Simulation summary

When Ge3Sn8C (P3m1) (+3% biaxial strain parallel to (0001)) is calculated with DFT (r2SCAN), the out-of-plane strain normal to (0001) is -1.407 %.

We ran DFT (r2SCAN) on Pd3Si2 (R-3m) (+1.2% biaxial strain parallel to (0001)) and found that its out-of-plane strain normal to (0001) is -0.910 %.